Computed values

1. H$_{3}$SBr (R3m, rhombohedral), +1.5% [1$\bar{1}$00] uniaxial strain: HSE06+D3 calculated bandgap 5.67 eV
2. BaCuSeF (P4/nmm, tetragonal): HSE06+D3 calculated bandgap 2.53 eV [lab value: band gap = 3.0 eV (P4/nmm, 298 K, bulk, undoped)]
3. Bi4GeSe7 (P-3m1): HSE06 calculated bandgap 0.86 eV
4. Na5CuO2Te (P4/mmm), +2.4% shear strain between [100] and [001]: SCAN calculated bandgap 1.94 eV
5. Fr2FeF6 (I4/mmm): r2SCAN+U calculated bandgap 0.67 eV
6. KMn$_{2}$VCl$_{8}$ (C2/m, monoclinic): HSE06 calculated bandgap 2.70 eV
7. PtAgCu$_{2}$ (Cmmm, orthorhombic): HISS calculated bandgap 0.00 eV
8. 2H-BaNiO3 (P6_3/mmc, hexagonal), +2% biaxial strain parallel to (11-20), zero out-of-plane strain: HSE06 calculated bandgap 3.17 eV
9. LaYO3 (C2): r2SCAN calculated bandgap 3.79 eV
10. CsK$_{2}$OsBr$_{8}$ (P2/m, monoclinic): HSE06 calculated bandgap 0.00 eV
11. Cs$_{2}$RbAcCl$_{6}$ (C2/m, monoclinic): HSE06 calculated bandgap 6.42 eV
12. MgSe (I4/m, tetragonal): HSE06 calculated bandgap 3.75 eV [lab value: MgSe (zincblende, F-43m): band gap = 4.0 eV]
13. MgIn$_{2}$F$_{4}$ (I4/mmm, tetragonal): HSE06 calculated bandgap 3.38 eV
14. Mg$_{2}$Ga$_{2}$S$_{5}$ (P$\bar{3}$m1, trigonal): HSE06 calculated bandgap 2.37 eV
15. Ca$_{2}$Hf$_{3}$O$_{8}$ (C2/m, monoclinic), start: r²SCAN: GW (G0W0@r2SCAN) calculated bandgap 6.64 eV
16. Fr$_{2}$NpCl$_{6}$ (Fm$\bar{3}$m, cubic): r2SCAN+U calculated bandgap 2.47 eV